We ran r²SCAN+U, with HSE06's ε∞ on NiHf(BO3)2 [R-3, #148] and found that its wavenumber of the highest vibrational mode at the Brillouin zone center with TO–LO splitting is 1396 1/cm.